LiMgAlF6 (P321), at 300 K by DFT-r2SCAN => median MFP of heat-carrying phonons 25 nm, median group speed of heat-conducting phonon modes 3.6 km s⁻¹, median relaxation time τ of the heat carriers 5.9 ps
LaFCl2 (P63/mmc) by rVV10 => calculated bandgap 3.88 eV
K3NpTi2O8 (P-3m1) by r2SCAN+U => neptunium site moment 1.82 μ_B
Pu2AgLi3S6 (No. 12) by DFT-r2SCAN => energy above the ground-state hull 7 meV atom⁻¹, cohesive energy 4.15 eV atom⁻¹, crystallographic density Dx 5.58 g/cc, heat of formation with spin-orbit effects included -1.507 eV atom⁻¹
δ′-Ti2N (I41/amd), +2.4% uniaxial strain along [001] by WC => calculated bandgap 0.00 eV
HfHo2Cs2Te6 (No. 12) by r2SCAN+rVV10 => valence-band separation Ev1 − Ev2 0.00 eV
NbO2 (No. 14), 300 K by DFT-r2SCAN => frequency at 50% cumulative lattice thermal conductivity 88 cm^-1, frequency at 90% cumulative lattice thermal conductivity 251 cm^-1
Bi5AgS8 (No. 216) by r2SCAN + SOC => VB spin splitting 7 meV, energy separation of the spin-split conduction bands 0.00 meV
GeSi7 (No. 115), under uniaxial strain of -1.5% in the [001] direction by DFT-r2SCAN => cell parameter a 3.881 Å, unit-cell edge length c 10.76 Å, crystallographic density Dx 2.758 g/cc, avg. NN distance rNN 2.357 Å, shortest center-to-vertex distance in the Ge coordination polyhedron 2.383 Å, longest Ge–neighbour distance in the first coordination sphere 2.383 Å
Be3MgRbF9 (No. 188) by DFT-r2SCAN => effective mass of holes in the a–b plane 26 m₀, effective mass of holes in the c direction 2.5 m₀
Pu3NpK4S8 (No. 166) by r2SCAN+rVV10 => energy above the ground-state hull 0.0 meV atom⁻¹, cohesive energy 4.74 eV atom⁻¹, crystallographic density Dx 5.34 g/cc, heat of formation with spin-orbit effects included -1.928 eV atom⁻¹
Zn2TeS (No. 8), interstitial H atom by r2SCAN with HSE06 band edges => zero-phonon line (ZPL) for hole capture at q = 0 1.48 eV, Franck-Condon shift dFC for capture of a hole by a center of charge 0 1.65 eV
AlIn3Y12 (No. 123) by DFT-r2SCAN => magnetization 0.17 T, Fermi-level spin polarization 46 %
SbTeSe4 (No. 10) by r2SCAN+rVV10 => hyperbolic spectral bandwidth Δ(ħω) 0.00 eV, mean imaginary part of the interband dielectric function from 800 to 2500 nm 9.1
EuMgF4 (Cmcm) by DFT-r2SCAN => europium site moment 6.80 μ_B
NbCs3Br7 (No. 8) by r2SCAN+rVV10 => E_form -1.59 eV atom⁻¹
monolayer antimonene on Ca2N by r2SCAN+rVV10 (remark: the sheet didn't stay whole) => unrelaxed separation energy per unit area 1.75 J/m2, interfacial spacing 2.83 Å, work function Φ of the contact 3.57 eV, vacuum level shift on adding the 2D layer 0.153 eV
Ni11O12 (No. 151) by r2SCAN+U => shear modulus 98 GPa, modulus of elasticity 251 GPa
GaAgSr (No. 187) by DFT-r2SCAN (remark: metallic, and in good metals electrons carry most of the heat) => K/G 2.28, speed of sound (longitudinal) 3.50 km s⁻¹, shear sound velocity 1.84 km s⁻¹, average sound velocity 2.06 km s⁻¹, Debye temperature 208 K, minimum lattice thermal conductivity 0.46 W m⁻¹ K⁻¹
TlAlSe2 (C2/c) by r2SCAN+rVV10 => E_form -0.88 eV atom⁻¹
MgCuKSe2 (No. 13) by r2SCAN+rVV10 => V/N 25.2 Å3/atom
PbPdLa (No. 189) by PBEsol + SOC => ωp 2.2 eV, ⟨v_F²⟩^(1/2) 0.37 ×10⁶ m/s, Allen–Dynes logarithmically averaged phonon energy 9.4 meV, coupling-weighted RMS phonon energy 11 meV, λ⟨ω²⟩ 21 meV², λ-weighted median phonon energy 9.4 meV
LuCoH6 (R-3m) by DFT-PBEsol => mh* (harmonic average over directions) 0.269 m₀, shear modulus (VRH average) 59.94 GPa, modulus of elasticity (Hill average) 148.4 GPa, stiffness matrix element C11 201.6 GPa, stiffness matrix element C12 52.76 GPa
Y4Au3Ga (Pmm2) by DFT-r2SCAN => principal EFG component Vzz at the Ga site 5.49 ×10²¹ V/m², η of the EFG at Ga 0.20, abs(CQ) for Ga 22.7 MHz, highest ν_NQR(Ga) 11.4 MHz
melt-quenched amorphous HfLaZrAlOxNy (Hf:La:Zr:Al = 49:21:17:13, O:N = 94:6) by r2SCAN+rVV10 (remark: a learned potential made the glass) => mean Born charge of Al 2.91 e, mean Born charge of Hf 4.83 e, mean Born charge of La 4.25 e, mean Born charge of N -3.06 e, mean Born charge of O -2.47 e, mean Born charge of Zr 4.92 e
CsMnGaF6 (Imma) by r2SCAN+U => per-atom electron population of the occupied Ga(4p) states 0.6, barycentre of the filled part of the Ga 4p band referenced to the valence band edge Ev -6.20 eV, per-atom electron population of the occupied F(2p) states 5.7, barycentre of the filled part of the F 2p band referenced to the valence band edge Ev -4.53 eV
HgScRbBr6 (No. 149) by DFT-r2SCAN => me* 0.78 m₀
CoRu3TaTi3 (No. 99) by DFT-r2SCAN => E_form -0.66 eV atom⁻¹
RuZr5Sb3 (No. 193) by DFT-r2SCAN (remark: In frozen waves, with the same functional and other k-points, the mode nearest to the one at 50i cm⁻¹ lies at 38i, so that frequency is doubtful) => per cent change in a-axis length for a unit-cell volume change of 1 per cent 0.32, percent c-axis strain at 1% volumetric strain 0.36
Zn3LaSrNaO6 (No. 33) by DFT-r2SCAN => V/N 13.3 Å3/atom
NH4CH2NS2 (Cc) by r2SCAN+rVV10 => V/N 11.1 Å3/atom
MgHg4Se5 (I-4m2), (100) surface, 6.5 Å film by DFT-r2SCAN => surface EA 4.53 eV